{"compound": "AgI3O8", "space_group": "Pnc2", "method": "r²SCAN shifted to the HSE06 gap", "a-axis refractive index at 589 nm": 2.18, "nb(589 nm)": 2.19, "real part of the refractive index for E ∥ c at 589 nm": 2.00}
{"compound": "RbCrP2Se2S5", "space_group": "C2", "method": "r²SCAN+rVV10 shifted to the HSE06 gap", "n (λ = 589 nm, E nearly ⊥ ab)": 2.38, "nb(589 nm)": 2.56, "index of refraction at 5° to the a-axis for a wavelength of 589 nm": 2.61}